First-principles data

r2SCAN meta-GGA run on Ca2InCuP2 (P-6m2) finished: volume of the conventional unit cell = 129.6 Å³, number of atoms in the cell = 6